Computed values

r2SCAN gives a fluorine interstitial defect next to phosphorus replacing silicon (F(i)–P(Si)) in 4H-carborundum [P6_3mc, #186] a metastable transition level above valence band (+2/+1) of 0.85 eV.

r²SCAN+rVV10 gives a film of tetragonal AgLaOS(001) on thortveitite-type In2Si2O7(110) a shortest distance across of 2.22 Å and an interface dipole of -0.78 eV.

r²SCAN+rVV10 predicts that Ga2InP3 [Imm2, #44] has a density of 4.42 g/cm³, an energy above competing phases of 15 meV/atom and a cohesive energy of 3.67 eV/atom.

r2SCAN predicts that Al2Pt3Ti3 [P6_3/mcm, #193] has a resistivity times mean free path along worst axis of 32.1 ×10⁻¹⁶ Ω m².

r2SCAN gives CuPt2Ba [R-3m, #166] an interband ε2 (3 eV) of 7.9 and an interband ε2 (5 eV) of 5.9.

r²SCAN+rVV10 gives Y2Ge [P-62m] a volume of 26 Å³/atom.

r²SCAN+rVV10 gives GeOSe [C2] an electron mass within layers of 0.70 m_e, an electron density of states mass of 0.96 m_e, an effective density of conduction states at 300 K of 2.4e+19 per cm³, a distance to the next conduction band of 2.10 eV, a hole mass of 1.4 m_e and a hole mass within layers of 1.9 m_e.

r2SCAN gives a dilute Cu solute in TiSb2 [I4/mcm] (remark: it replaces Ti; with a chemical potential of -1.25 eV for the replaced atom) a heat of solution from its element of 1.27 eV.

r2SCAN gives SnZnTeO6 [P321, #150] a nearest neighbours (Te–O) of 1.91 Å, a nearest neighbours (Sn–O) of 2.04 Å and a nearest neighbours (Zn–O) of 2.05 Å.

r²SCAN+rVV10 gives α-mercury(I) molybdate (evaluated at temperature T = 600 K) a frequency below which heat is carried in 100 nm grains (50%) of 38 cm-1 and a frequency below which heat is carried in 100 nm grains (90%) of 595 cm-1.

r2SCAN predicts that ordered MgGa4.5Al0.5 [P4/mmm, #123] has a unscreened plasma energy of free electrons of 9.43 eV, a least unscreened plasma energy over polarisations of 8.69 eV, a lowest plasmon of 13.83 eV, a plasmonic quality −ε1/ε2 at 633 nm of 2.6, a sunlight absorbed by an opaque piece of 9 % and a daylight through a 10 nm film of 9 %.

r²SCAN+rVV10 gives C18H6Mg3O12 [R-3, #148] an energy above hull of 174 meV/atom, a cohesive energy of 5.88 eV/atom and a density of 2.18 g/cm³.

HSE06 gives a gallium-on-magnesium antisite (Ga(Mg)) in Ga2MgSiN4 [I-42m, #121] a transition level above valence band (+1/0) of 4.15 eV and a transition level below conduction band (+1/0) of 0.05 eV.

r2SCAN gives Y6RuZn5 [Cmmm] an elastic constant (C44) of 47.3 GPa, an elastic constant (C55) of 45.1 GPa and an elastic constant (C66) of 27.0 GPa.

HSE03 gives Ir2SrSi2 [I4/mmm, #139] a bulk modulus of 121 GPa.

r²SCAN+rVV10 with HSE06 band edges predicts that lanthanum replacing barium (La(Ba)) in Mg2BaSb2 [P-3m1, #164] (at the defect's most favorable μ limit) has a formation energy with Fermi level in mid gap of -0.34 eV.